Calculated properties

| Crystal | Space group | Method | Change in the lowest direct HSE06 energy gap per unit volumetric strain [eV] |
|---|---|---|---|
| Cs2Se | Pbca | HSE06 under pressure (with r²SCAN's cells and pressures) | -2.97 |